{"formula": "Rb₃NaIr₂O₈", "sg": "#12", "xc": "r²SCAN", "energy above the convex hull [meV atom⁻¹]": 115, "energy of cohesion [eV/atom]": 4.04, "calculated density [g/cc]": 5.16, "formation energy E_f calculated with spin–orbit coupling (SOC) [eV/atom]": -1.176}
{"formula": "Ca3Al3NbSi2O14", "sg": "P321", "case": "La on Ca's site", "xc": "r2SCAN with HSE06 band edges", "remark": "further charges may be stable", "emission linewidth at 300 K for hole capture by the 0 charge state [eV]": 0.73}
{"formula": "MgB₂O₄ (magnesium metaborate)", "sg": "#15", "xc": "HSE", "calculated minimum direct band gap [eV]": 8.99, "bandgap calculated with spin–orbit coupling (SOC) [eV]": 8.75}
{"formula": "hexagonal Co (0001)/BaMg₂P₂ (101̄1)", "xc": "r2SCAN+rVV10", "remark": "this method failed a lab check: work of separation", "work per unit area to separate the interface into two free surfaces [J/m²]": 1.43}
{"formula": "CoBiS", "sg": "#31", "xc": "DFT-LDA", "volume [Å3/atom]": 17.4}
{"formula": "MgBe₂Se₃", "sg": "#9", "xc": "r²SCAN", "number of electrons in occupied 4p states per Se atom": 4.7, "occupied Se 4p band center relative to the valence band maximum [eV]": -2.22}
{"formula": "Bi(NO3)3", "sg": "P21/c", "xc": "r2SCAN+rVV10", "single-crystal elastic constant C11 [GPa]": 38.9, "single-crystal elastic constant C12 [GPa]": 19.2, "single-crystal elastic constant C13 [GPa]": 11.6, "single-crystal elastic constant C22 [GPa]": 53.0, "single-crystal elastic constant C23 [GPa]": 11.7, "single-crystal elastic constant C33 [GPa]": 31.6}
{"formula": "LuBiO₃", "sg": "#161", "xc": "r²SCAN", "upper limit of the phonon spectrum [cm⁻¹]": 633, "phonon band centre [cm⁻¹]": 270, "TD derived from the average phonon frequency [K]": 518, "maximum phonon gap [cm⁻¹]": 29, "energy of zero-point lattice vibrations [meV atom⁻¹]": 50.3, "isochoric specific heat capacity (298 K) [J g⁻¹ K⁻¹]": 0.243}
{"formula": "CrRh2Sn", "sg": "I4/mmm", "xc": "rSCAN", "N(E) within ~0.4 eV of EF [states/eV per atom]": 0.472, "max. atomic spin moment ms [μ_B]": 2.908}
{"formula": "Sc₃Sb₂S (101̄3)", "sg": "#164", "xc": "r²SCAN", "γ_surf [J/m²]": 0.67}
{"formula": "Pd₂AuAl₂", "sg": "#127", "xc": "r²SCAN", "average net Bader charge per Pd atom [e]": -1.66, "average net Bader charge per Au atom [e]": -0.45, "average net Bader charge per Al atom [e]": 1.89}
{"formula": "Ca₅MgIn₄", "sg": "#123", "xc": "r²SCAN", "ε2 at 3 eV excluding the intraband (Drude) term": 7.3, "ε2 at 5 eV excluding the intraband (Drude) term": 4.1}
{"formula": "Mg6TiO8", "sg": "Fm-3m", "case": "+1.5% uniaxial strain along [001]", "xc": "HSE", "calculated min. direct gap [eV]": 5.578, "strain energy [meV atom⁻¹]": 1.370, "uniaxial normal stress (compression negative) [GPa]": 2.884}
{"formula": "Sr₂PtZn", "sg": "#123", "xc": "r²SCAN", "ρ × λ parallel to the c axis [10⁻¹⁶ Ω m²]": 14.07, "E − E(R3m) [meV atom⁻¹]": 164.8}
{"formula": "Pd₃PtB₂", "sg": "#6", "xc": "r²SCAN", "single-crystal elastic constant C44 [GPa]": 48.7, "single-crystal elastic constant C55 [GPa]": 99.4, "single-crystal elastic constant C66 [GPa]": 43.4, "single-crystal elastic constant C15 [GPa]": 12.1, "single-crystal elastic constant C25 [GPa]": 5.8, "single-crystal elastic constant C35 [GPa]": 11.4}
{"formula": "AgGaSTe", "sg": "#156", "xc": "SG4", "N(E) within ~0.2 eV of EF [states/eV per atom]": 0.604}